According to PET-MAD-S 1.6 (machine-learned potential), SnZnCTe (R3m) has a cell volume (hexagonal axes, Z = 3) of 268.6 Å³ and a volume per atom of 22.38 Å³. At the rVV10 level, ordered Sn0.75Ge0.25Se (Pm) shows a conventional cell volume (8 atoms) of 223.5 Å³. At the GGA-PBEsol level, InYN2 (P4/mmm) shows a unit cell volume (4 atoms) of 54.26 Å³. At the r²SCAN level, niobium(IV) oxychloride (C2) shows a volume of the conventional unit cell (Z = 4) of 341.9 Å³ and a volume per atom of 21.37 Å³. According to PBE0, Al3InAs4 (I-42m) has a unit cell volume of 385.8 Å³ and a number of formula units Z of 2. According to rev-vdW-DF2, In2B4N5P (P3m1) has a cell volume (12 atoms) of 152.6 Å³. At the r²SCAN level, fergusonite yttrium orthoniobate shows a unit cell volume (Z = 4) of 295.4 Å³. At the r²SCAN level, ZnPt2Ca2 (Fdd2) shows a unit cell volume (Z = 8) of 845.6 Å³.